Simulation summary

Compound	Symmetry	Method	Computed band gap by DD-RSH-CAM [eV]
Sn6SiO8	P63mc	DD-RSH-CAM	3.03